Simulation summary

Compound, Space group, Method, Bulk modulus [GPa]
LaMgPtAl, C2/m, r2SCAN, 69